Compound & Symmetry & Functional & Result \\
\hline
Ta$_2$Nb$_3$Mo$_4$ & P$\bar{3}$m1 & DFT-r2SCAN & main component V$_{zz}$ of the EFG tensor at Ta 2.00 ×10²¹ V/m²; EFG asymmetry (Ta) 0.00; magnitude of e²qQ/h at the Ta site 154 MHz; highest pure quadrupole resonance frequency of tantalum 32.9 MHz \\
K$_2$CuBr$_2$Cl$_2$ & Fmmm & r²SCAN+U+rVV10 & main component V$_{zz}$ of the EFG tensor at K 0.39 ×10²¹ V/m²; EFG asymmetry (K) 0.96; magnitude of e²qQ/h at the K site 0.572 MHz; highest pure quadrupole resonance frequency of potassium 0.327 MHz; main component V$_{zz}$ of the EFG tensor at Cu -6.23 ×10²¹ V/m²; EFG asymmetry (Cu) 0.13 \\
K2NiF4-type Cs$_2$CdCl$_4$ & I4/mmm & r²SCAN+rVV10 & main component V$_{zz}$ of the EFG tensor at Cs -1.15 ×10²¹ V/m²; EFG asymmetry (Cs) 0.00; magnitude of e²qQ/h at the Cs site 0.095 MHz; highest pure quadrupole resonance frequency of cesium 0.020 MHz; main component V$_{zz}$ of the EFG tensor at Cd -3.98 ×10²¹ V/m²; EFG asymmetry (Cd) 0.00 \\
ordered LaI$_{1.5}$Cl$_{1.5}$ & P$\bar{6}$ & r²SCAN+rVV10 & main component V$_{zz}$ of the EFG tensor at I 11.1 ×10²¹ V/m²; EFG asymmetry (I) 0.51; magnitude of e²qQ/h at the I site 184 MHz; highest pure quadrupole resonance frequency of iodine 52.8 MHz; main component V$_{zz}$ of the EFG tensor at Cl -6.04 ×10²¹ V/m²; EFG asymmetry (Cl) 0.19 \\
RbTlCaBr$_4$ & I4mm & r²SCAN+rVV10 & main component V$_{zz}$ of the EFG tensor at Rb -2.54 ×10²¹ V/m²; EFG asymmetry (Rb) 0.00; magnitude of e²qQ/h at the Rb site 8.18 MHz; highest pure quadrupole resonance frequency of rubidium 4.09 MHz; main component V$_{zz}$ of the EFG tensor at Tl -12.2 ×10²¹ V/m²; EFG asymmetry (Tl) 0.00 \\
MgCu$_3$ & P6$_3$/mmc & DFT-r2SCAN & main component V$_{zz}$ of the EFG tensor at Mg 0.07 ×10²¹ V/m²; EFG asymmetry (Mg) 0.00; magnitude of e²qQ/h at the Mg site 0.330 MHz; highest pure quadrupole resonance frequency of magnesium 0.099 MHz; main component V$_{zz}$ of the EFG tensor at Cu 1.09 ×10²¹ V/m²; EFG asymmetry (Cu) 0.38 \\
Y$_2$Ag$_3$Al$_5$ & Ibam & DFT-r2SCAN & main component V$_{zz}$ of the EFG tensor at Y 4.15 ×10²¹ V/m²; EFG asymmetry (Y) 0.18 \\
6H-perovskite Ba$_3$CaSb$_2$O$_9$ & - & DFT-r2SCAN & main component V$_{zz}$ of the EFG tensor at Ca 0.71 ×10²¹ V/m²; EFG asymmetry (Ca) 0.45; magnitude of e²qQ/h at the Ca site 0.703 MHz; highest pure quadrupole resonance frequency of calcium 0.147 MHz; main component V$_{zz}$ of the EFG tensor at Sb 2.93 ×10²¹ V/m²; EFG asymmetry (Sb) 0.65 \\
La$_7$Ni$_2$S$_2$ & Imm2 & DFT-r2SCAN & main component V$_{zz}$ of the EFG tensor at Ni -5.66 ×10²¹ V/m²; EFG asymmetry (Ni) 0.76; magnitude of e²qQ/h at the Ni site 22.2 MHz; highest pure quadrupole resonance frequency of nickel 12.1 MHz \\
LaYC & Pmmn & r²SCAN+rVV10 & main component V$_{zz}$ of the EFG tensor at La -12.4 ×10²¹ V/m²; EFG asymmetry (La) 0.59; magnitude of e²qQ/h at the La site 61.9 MHz; highest pure quadrupole resonance frequency of lanthanum 12.8 MHz; main component V$_{zz}$ of the EFG tensor at Y -10.8 ×10²¹ V/m²; EFG asymmetry (Y) 0.11 \\
Sr3O2(PO4) & Cmc21 & DFT-r2SCAN & main component V$_{zz}$ of the EFG tensor at P -0.53 ×10²¹ V/m²; EFG asymmetry (P) 0.49 \\
CaMg$_2$PtAl$_3$Ge$_2$ & Amm2 & DFT-r2SCAN & main component V$_{zz}$ of the EFG tensor at Ca -0.65 ×10²¹ V/m²; EFG asymmetry (Ca) 0.60; magnitude of e²qQ/h at the Ca site 0.644 MHz; highest pure quadrupole resonance frequency of calcium 0.133 MHz; main component V$_{zz}$ of the EFG tensor at Mg -0.95 ×10²¹ V/m²; EFG asymmetry (Mg) 0.04 \\
ScZr$_2$InB & P4/mmm & DFT-r2SCAN & main component V$_{zz}$ of the EFG tensor at Sc -10.0 ×10²¹ V/m²; EFG asymmetry (Sc) 0.00; magnitude of e²qQ/h at the Sc site 53.2 MHz; highest pure quadrupole resonance frequency of scandium 11.4 MHz; main component V$_{zz}$ of the EFG tensor at Zr -25.8 ×10²¹ V/m²; EFG asymmetry (Zr) 0.13 \\
K2In2SnSe6 & C2/m & r²SCAN+rVV10 & main component V$_{zz}$ of the EFG tensor at K -1.69 ×10²¹ V/m²; EFG asymmetry (K) 0.07; magnitude of e²qQ/h at the K site 2.46 MHz; highest pure quadrupole resonance frequency of potassium 1.23 MHz; main component V$_{zz}$ of the EFG tensor at In 0.88 ×10²¹ V/m²; EFG asymmetry (In) 0.58 \\
MgZn$_6$Ga$_6$ & Immm & DFT-r2SCAN & main component V$_{zz}$ of the EFG tensor at Mg 1.56 ×10²¹ V/m²; EFG asymmetry (Mg) 0.08; magnitude of e²qQ/h at the Mg site 7.50 MHz; highest pure quadrupole resonance frequency of magnesium 2.25 MHz \\
Ru4Ir5 & I4/mmm & DFT-r2SCAN & main component V$_{zz}$ of the EFG tensor at Ru -0.52 ×10²¹ V/m²; magnitude of e²qQ/h at the Ru site 5.73 MHz; highest pure quadrupole resonance frequency of ruthenium 1.62 MHz \\
V$_4$CuAuC$_2$ & P$\bar{6}$m2 & DFT-r2SCAN & main component V$_{zz}$ of the EFG tensor at Cu -4.59 ×10²¹ V/m²; EFG asymmetry (Cu) 0.00; magnitude of e²qQ/h at the Cu site 24.4 MHz; highest pure quadrupole resonance frequency of copper 12.2 MHz; EFG asymmetry (C) 0.00 \\
Ag$_2$BiPuSe$_4$ & P2/m & DFT-r2SCAN & main component V$_{zz}$ of the EFG tensor at Bi -4.97 ×10²¹ V/m²; EFG asymmetry (Bi) 0.86; magnitude of e²qQ/h at the Bi site 50.7 MHz; highest pure quadrupole resonance frequency of bismuth 7.92 MHz \\
Cs$_2$La$_2$ZrSe$_6$ & C2/m & r²SCAN+rVV10 & main component V$_{zz}$ of the EFG tensor at Cs -10.2 ×10²¹ V/m²; EFG asymmetry (Cs) 0.20; magnitude of e²qQ/h at the Cs site 0.846 MHz; highest pure quadrupole resonance frequency of cesium 0.181 MHz; main component V$_{zz}$ of the EFG tensor at La 4.90 ×10²¹ V/m²; EFG asymmetry (La) 0.02 \\
SrAuGe & P$\bar{6}$m2 & DFT-r2SCAN & main component V$_{zz}$ of the EFG tensor at Sr -2.25 ×10²¹ V/m²; EFG asymmetry (Sr) 0.00; magnitude of e²qQ/h at the Sr site 16.6 MHz; highest pure quadrupole resonance frequency of strontium 2.76 MHz \\
NaCrHf$_2$F$_{11}$ & P$\bar{1}$ & r²SCAN+U & main component V$_{zz}$ of the EFG tensor at Na 1.40 ×10²¹ V/m²; EFG asymmetry (Na) 0.59; magnitude of e²qQ/h at the Na site 3.51 MHz; highest pure quadrupole resonance frequency of sodium 1.86 MHz; main component V$_{zz}$ of the EFG tensor at Cr -7.16 ×10²¹ V/m²; EFG asymmetry (Cr) 0.20 \\
Li$_2$AgLaI$_6$ & R3 & r²SCAN+rVV10 & main component V$_{zz}$ of the EFG tensor at Ag 0.60 ×10²¹ V/m²; EFG asymmetry (Ag) 0.00; main component V$_{zz}$ of the EFG tensor at La 0.68 ×10²¹ V/m²; EFG asymmetry (La) 0.00; magnitude of e²qQ/h at the La site 3.37 MHz; highest pure quadrupole resonance frequency of lanthanum 0.722 MHz \\
Sr2Pd6AuSb & C2/m & DFT-r2SCAN & main component V$_{zz}$ of the EFG tensor at Sr 1.70 ×10²¹ V/m²; EFG asymmetry (Sr) 0.06; magnitude of e²qQ/h at the Sr site 12.5 MHz; highest pure quadrupole resonance frequency of strontium 2.09 MHz; main component V$_{zz}$ of the EFG tensor at Sb -15.4 ×10²¹ V/m²; EFG asymmetry (Sb) 0.29 \\
Ba$_2$NiFe$_{10}$Sn$_2$O$_{22}$ & P$\bar{3}$m1 & r²SCAN+U & main component V$_{zz}$ of the EFG tensor at Ba -0.165 ×10²¹ V/m²; EFG asymmetry (Ba) 0.00; magnitude of e²qQ/h at the Ba site 0.940 MHz; highest pure quadrupole resonance frequency of barium 0.470 MHz; main component V$_{zz}$ of the EFG tensor at Ni 0.79 ×10²¹ V/m²; EFG asymmetry (Ni) 0.00 \\